Simulation summary

Ca4AsSbO (I4mm)
functional: SevenNet-0+D3(BJ) (machine-learned potential)
unit cell volume: 329.5 Å³
number of formula units Z: 2

CuFeS2 (I-42d)
functional: r²SCAN
unit cell volume: 288.0 Å³
number of formula units Z: 4
volume per atom: 18.00 Å³

NbVInC (P-3m1)
functional: PBEsol
unit cell volume (8 atoms): 114.3 Å³

cinnabar (HgS) (P3221)
functional: PET-MAD-S 1.6+D3(BJ) (machine-learned potential)
unit cell volume: 143.6 Å³
number of formula units Z: 3

AlInN$_5$Sc$_3$ (Cm)
functional: vdW-DF
unit cell volume: 232.7 Å³
number of formula units Z: 2
volume per atom: 11.63 Å³

LiAgGeO3 (P212121)
functional: r²SCAN
unit cell volume: 297.2 Å³
number of formula units Z: 4

BaLi$_2$SSe$_2$SiTe (Cm)
functional: AM05
unit cell volume: 414.6 Å³
number of atoms in the cell: 16

B$_2$Ru$_2$Sr (Fddd)
functional: r²SCAN
unit cell volume (40 atoms): 606.8 Å³

graphite (C) (P6$_3$/mmc)
functional: LDA
unit cell volume: 34.44 Å³
number of atoms in the cell: 4

NiRuW (Cmmm)
functional: PBEsol
unit cell volume: 157.9 Å³
number of formula units Z: 4

MgScZr (I4mm)
functional: HSEsol
unit cell volume: 138.0 Å³
number of atoms in the cell: 6
volume per atom: 23.00 Å³

NpP$_2$S$_6$ (P4$_2$/m)
functional: r2SCAN+rVV10
unit cell volume: 453.8 Å³
number of atoms in the cell: 18

Sc3Mg2In (P4/mmm)
functional: r²SCAN
unit cell volume: 137.1 Å³
number of formula units Z: 1

CoCuF$_6$ (P2$_1$/c)
functional: r2SCAN+U
unit cell volume (Z = 2): 188.8 Å³

FeSb (P6$_3$/mmc)
functional: CHGNet 0.3.0 (machine-learned potential)
unit cell volume: 70.60 Å³
number of formula units Z: 2

CoSi (P21/c)
functional: MACE-MPA-0 (machine-learned potential)
unit cell volume: 86.00 Å³
number of atoms in the cell: 8

Bi2Hg3S2Cl8 (C2/m)
functional: optB88-vdW
unit cell volume (Z = 2): 816.3 Å³

double perovskite Ca$_2$CoO$_6$Re
functional: r2SCAN+U
unit cell volume: 231.0 Å³
number of formula units Z: 2

CuAu-ordered GaP$_{0.5}$As$_{0.5}$
functional: PBEsol
unit cell volume: 87.13 Å³
number of atoms in the cell: 4
volume per atom: 21.78 Å³

Be8Se5O3 (Cm)
functional: MS2
unit cell volume: 405.4 Å³
number of formula units Z: 2

InTaZr$_2$ (P4/mmm)
functional: r²SCAN
unit cell volume: 85.31 Å³
number of formula units Z: 1

Ga$_3$La$_6$Zn (P2$_1$/m)
functional: r²SCAN
unit cell volume: 566.8 Å³
number of atoms in the cell: 20

In4P3As (Amm2)
functional: PBE
unit cell volume: 435.6 Å³
number of atoms in the cell: 16
volume per atom: 27.22 Å³

GdCo3Ni2 (P6/mmm)
functional: r²SCAN
unit cell volume: 82.50 Å³
number of atoms in the cell: 6

AgMg$_2$Pd (Fm-3m)
functional: r²SCAN
unit cell volume: 268.8 Å³
number of atoms in the cell: 16

S$_4$SrY$_2$ (Pnma)
functional: r²SCAN
unit cell volume: 689.6 Å³
number of formula units Z: 4

Ir4Rh5Ni (P4/mmm)
functional: SevenNet-0 (machine-learned potential)
unit cell volume (10 atoms): 140.4 Å³

CNSi$_2$Ta$_4$ (P-3m1)
functional: PBEsol
unit cell volume: 107.4 Å³
number of formula units Z: 1
volume per atom: 13.42 Å³

AlCuPt$_2$ (P4/mmm)
functional: optB86b-vdW
unit cell volume: 55.61 Å³
number of formula units Z: 1

Li$_2$Se$_3$Si (Cmc2$_1$)
functional: r2SCAN+rVV10
unit cell volume: 543.8 Å³
number of atoms in the cell: 24

AsBa$_6$Mo$_5$O$_{24}$ (P-1)
functional: r²SCAN
unit cell volume: 1200 Å³
number of formula units Z: 2

CO$_8$Rb$_3$Ta (Cm)
functional: HSE06
unit cell volume: 469.0 Å³
number of formula units Z: 2